Computed values

crystal & space group & theory & result \\
\hline
urea (CH$_4$N$_2$O) & No. 113 & LDA & unit cell volume (16 atoms) 127.2 Å³ \\
SrAgF5 & C2/c & r²SCAN & cell volume V (28 atoms) 488.6 Å³ \\
RbSr$_2$GdSn$_{12}$O$_{16}$ & No. 143 & r2SCANh & volume of the unit cell (32 atoms) 602.9 Å³ \\
TaCo$_3$ & No. 194 & EAM (force field) & volume of the conventional unit cell (8 atoms) 97.82 Å³ \\